At the DFT (r2SCAN) level, triclinic K5Ag3F12 in P-1 shows a volume of the unit cell of 334.0 Å³, a number of formula units Z of 1 and a volume per atom of 16.70 Å³.